Calculated properties

compound  space group  case  method  remark  result
HfPb2GeO8  Pmmm  -  PET-MAD-S 1.6 (machine-learned potential)  -  lowest zone-center optical phonon frequency (negative if imaginary) 53.29 cm⁻¹; mean κ_lat (T = 300 K) 8.655 W m-1 K-1; direction-averaged lattice contribution to the thermal conductivity at room temperature with every element isotopically pure 8.688 W m-1 K-1
CuAgZnGeS4  I-4  +2.25% shear strain between [110] and [001]  r2SCAN  -  lowest zone-center optical phonon frequency (negative if imaginary) 57.67 cm⁻¹
RbNa2YCl6  R3  -  r2SCAN  -  lowest zone-center optical phonon frequency (negative if imaginary) 49.31 cm⁻¹; mean clamped-ion dielectric constant 2.483; n∞ (orientational average) 1.576; birefringence n∥ − n⊥ relative to the optic axis -0.002
ZnHfN2  R-3m  -  HSE06  -  lowest zone-center optical phonon frequency (negative if imaginary) 67.28 cm⁻¹
Sn3Se4Te2  P-3m1  +0.8% uniaxial strain parallel to [11-20]  r²SCAN+D3(BJ)  -  lowest zone-center optical phonon frequency (negative if imaginary) 17.01 cm⁻¹
L12 Fe3Ga  -  applied [001]–[110] shear of +3%  PET-OMat-S (machine-learned potential)  -  lowest zone-center optical phonon frequency (negative if imaginary) 181.0 cm⁻¹
NbFe2In  Fm-3m  (110) plane strained biaxially by +1%  PBEsol  -  lowest zone-center optical phonon frequency (negative if imaginary) 181.4 cm⁻¹
Li2BaGeO4  I-42m  -  MACE-MPA-0 (machine-learned potential)  -  lowest zone-center optical phonon frequency (negative if imaginary) 135.7 cm⁻¹
Pb3SnS4  R-3m  on the lattice of Pb3SnSe4  r2SCAN  -  lowest zone-center optical phonon frequency (negative if imaginary) -99.21 cm⁻¹
TiNiCuAl  F-43m  -  PBEsol  -  lowest zone-center optical phonon frequency (negative if imaginary) 132.4 cm⁻¹
Cs2SiS3  C2/m  -2.25% uniaxial strain along [010]  r2SCAN  -  lowest zone-center optical phonon frequency (negative if imaginary) 30.35 cm⁻¹; mean clamped-ion dielectric constant 3.298; n∞ (orientational average) 1.816
Hg2STe  P-4m2  -  r2SCAN  -  lowest zone-center optical phonon frequency (negative if imaginary) 13.47 cm⁻¹
ordered AlP0.75As0.25  P-4m2  ε_biax = +2% in the (001) plane, all other strains zero  PBEsol  -  lowest zone-center optical phonon frequency (negative if imaginary) 96.77 cm⁻¹
Ca3Cd2Cu2As4  P-3m1  (11-20) plane strained biaxially by -0.75%  PBEsol  -  lowest zone-center optical phonon frequency (negative if imaginary) 49.49 cm⁻¹
HfThCl8  I-4m2  (110) plane strained biaxially by +1%  PBEsol  -  lowest zone-center optical phonon frequency (negative if imaginary) 33.48 cm⁻¹; mean clamped-ion dielectric constant 4.198; n∞ (orientational average) 2.049
VPd3Au2  Cmmm  -  HSE06  not the ground state; doubtful  lowest zone-center optical phonon frequency (negative if imaginary) 77.70 cm⁻¹
MgZn2O3  Cmc21  -  PBEsol  -  lowest zone-center optical phonon frequency (negative if imaginary) 103.3 cm⁻¹; mean clamped-ion dielectric constant 4.084; n∞ (orientational average) 2.021
Mg3Pd2AuGa3  P-62m  -  PET-OMat-S (machine-learned potential)  -  lowest zone-center optical phonon frequency (negative if imaginary) 66.00 cm⁻¹
beta-V2O5  P21/m  +1.2% uniaxial strain along [100]  PET-MAD-S 1.6+D3(BJ) (machine-learned potential)  -  lowest zone-center optical phonon frequency (negative if imaginary) 93.10 cm⁻¹
Hg7Se6Te  R3m  lattice parameters set to Cd7Se6Te values  r2SCAN  -  lowest zone-center optical phonon frequency (negative if imaginary) 11.83 cm⁻¹
Cu2Sn3  P-3m1  -  PET-OMAD-S (machine-learned potential)  -  lowest zone-center optical phonon frequency (negative if imaginary) 60.68 cm⁻¹
L12 YPt3  Pm-3m  -  PET-MAD-S 1.6 (machine-learned potential)  -  lowest zone-center optical phonon frequency (negative if imaginary) 109.4 cm⁻¹
TiCu2Al  Fm-3m  uniaxial ε_[110] = +3%, ε⊥ = 0  HISS  -  lowest zone-center optical phonon frequency (negative if imaginary) 131.6 cm⁻¹
TiAg3  P63/mmc  (0001) plane strained biaxially by +1%  EAM (force field)  -  lowest zone-center optical phonon frequency (negative if imaginary) 66.89 cm⁻¹
Cd2NF  Fd-3m  -  PET-MAD-S 1.6 (machine-learned potential)  -  lowest zone-center optical phonon frequency (negative if imaginary) -44.39 cm⁻¹
L12 MnNi3  -  uniaxial ε_[001] = +2%, ε⊥ = 0  r2SCAN  -  lowest zone-center optical phonon frequency (negative if imaginary) 204.1 cm⁻¹
AgLiSn2Br6  R3  lattice parameters set to NaLiSn2Br6 values  r²SCAN+D3(BJ)-ATM  -  lowest zone-center optical phonon frequency (negative if imaginary) 35.04 cm⁻¹; mean clamped-ion dielectric constant 4.407; n∞ (orientational average) 2.099; birefringence n∥ − n⊥ relative to the optic axis -0.031
SrMgCo2Si2  P-3m1  -  HSEsol  doubtful  lowest zone-center optical phonon frequency (negative if imaginary) 102.9 cm⁻¹
ZrSnS4  P2/m  -  HSE06+D3(BJ)  -  lowest zone-center optical phonon frequency (negative if imaginary) 47.37 cm⁻¹
Y2In2GaN5  R-3m  -  PBEsol  -  lowest zone-center optical phonon frequency (negative if imaginary) 61.83 cm⁻¹; mean clamped-ion dielectric constant 9.462; n∞ (orientational average) 3.076
cotunnite HfO2  Pnma  -  PBEsol  -  lowest zone-center optical phonon frequency (negative if imaginary) 83.17 cm⁻¹
BaPbSe2  P4/mmm  -  r2SCAN  -  lowest zone-center optical phonon frequency (negative if imaginary) -71.99 cm⁻¹; mean clamped-ion dielectric constant 9.690; n∞ (orientational average) 3.113